DFT results

With HSE06 with spin-orbit coupling where it matters, at 300 K, we obtain for CaFe2O4-type BaLa<sub>2</sub>O<sub>4</sub> a conduction-band DOS effective mass from HSE06 of 0.83 m_0.